DFT results

formula	symmetry	theory	absorption cross section per unit volume of a small sphere in water from 400 to 700 nm [μm²/μm³]	absorption cross section per unit volume of a small sphere in water from 700 to 1350 nm [μm²/μm³]
scandium monosilicide (ScSi)	Pnma	r2SCAN	14	6.7
Na₄PaO₅ (sodium protactinium oxide)	I4/m	r2SCAN	12	3.3
TiRhSi₂ (titanium rhodium silicide)	Pnma	r2SCAN	10	3.5
intermetallic LaMgAuZn	F-43m	r2SCAN	25	3.6